Simulation summary

## BaMgAgBi [F-43m, no. 216]
WC results
cell volume: 460.2 Å³
number of formula units Z: 4

## BaSr3Bi2O [I4mm, no. 107]
r²SCAN+rVV10 results
cell volume (Z = 2): 456.5 Å³

## Sc2In2AlN5 [R3m]
LDA results
cell volume (hexagonal axes): 328.5 Å³
number of formula units Z: 3

## CsNaBr2 [P4/nmm]
PET-OMAD-S (machine-learned potential) results
cell volume (8 atoms): 300.2 Å³

## WRe2S4Se2 [P-6m2, no. 187]
r²SCAN+D3(BJ) results
cell volume: 177.1 Å³
number of atoms in the cell: 9

## Cs3LiPu2Br9 [P-3m1]
r²SCAN+rVV10 results
cell volume: 541.2 Å³
number of formula units Z: 1
volume per atom: 36.08 Å³

## HfZr2TaO8 [P-4m2]
PET-OMAD-S (machine-learned potential) results
cell volume: 129.5 Å³
number of formula units Z: 1

## YMo2Al4 [I4/mmm]
r2SCAN results
cell volume: 240.8 Å³
number of formula units Z: 2

## ZrTi3Mn2 [P4/mmm, no. 123]
HSE06 results
cell volume (6 atoms): 92.76 Å³

## Sn2S2SeTe [P3m1]
r²SCAN+rVV10 results
cell volume (6 atoms): 156.6 Å³

## Ta2VBi [P4/nmm, no. 129]
r²SCAN+rVV10 results
cell volume (Z = 10): 836.4 Å³
volume per atom: 20.91 Å³

## Mg6CdZnSe8 [Cmmm]
revPBE+D3 results
cell volume (32 atoms): 676.7 Å³

## CuIr [P-3m1, no. 164]
PBE results
cell volume: 54.31 Å³
number of atoms in the cell: 4

## Cs2VS3 [Cmcm]
r²SCAN+rVV10 results
cell volume (Z = 4): 716.9 Å³

## CuAu-type InGaAs2
SevenNet-l3i5+D3(BJ) (machine-learned potential) results
cell volume: 102.9 Å³
number of formula units Z: 1
volume per atom: 25.71 Å³

## NaLiCu2Te2 [P-4m2]
HSE06 results
cell volume: 123.9 Å³
number of atoms in the cell: 6

## YCo2NiGa4 [R-3m, no. 166]
SevenNet-l3i5 (machine-learned potential) results
cell volume (hexagonal axes): 361.7 Å³
number of atoms in the cell: 24
volume per atom: 15.07 Å³

## TaNb3S8 [Imm2]
r²SCAN+D3(BJ) results
cell volume (24 atoms): 459.5 Å³

## MgC6 [P6/mmm]
PBE results
cell volume (Z = 1): 123.6 Å³

## NaAuO2 [Cmcm, no. 63]
r2SCAN results
cell volume (Z = 4): 234.7 Å³
volume per atom: 14.67 Å³

## CuAlTe2 [Amm2, no. 38]
rev-vdW-DF2 results
cell volume: 201.3 Å³
number of formula units Z: 2
volume per atom: 25.16 Å³

## distorted-rutile NbO2 [I41/a, no. 88]
r²SCAN+D3 results
cell volume (Z = 32): 1121 Å³

## NbTi2CN2 [Amm2, no. 38]
PBEsol results
cell volume: 122.8 Å³
number of atoms in the cell: 12

## TiBi2AlO6 [R-3, no. 148]
PET-OMat-S (machine-learned potential) results
cell volume (hexagonal axes, Z = 3): 357.2 Å³

## BaCuAl6 [P4/mmm, no. 123]
r2SCAN results
cell volume: 163.0 Å³
number of formula units Z: 1
volume per atom: 20.37 Å³

## rock-salt HfC [Fm-3m]
PBEsol results
cell volume (8 atoms): 97.93 Å³

## B3Al4As6Bi [Imm2]
r2SCAN results
cell volume (28 atoms): 553.0 Å³

## RuAgZn2 [Fm-3m]
r²SCAN+SOC results
cell volume: 225.9 Å³
number of formula units Z: 4

## Mn2SiGe [P21, no. 4]
PET-OMat-S (machine-learned potential) results
cell volume: 100.5 Å³
number of formula units Z: 2
volume per atom: 12.56 Å³

## YScInN3 [I4mm, no. 107]
PBEsol results
cell volume: 153.0 Å³
number of formula units Z: 2

## MgSO4 [I-4]
PBEsol results
cell volume (12 atoms): 208.8 Å³

## FeCr(BO3)2 [R-3]
PBE results
cell volume (hexagonal axes): 270.0 Å³
number of atoms in the cell: 30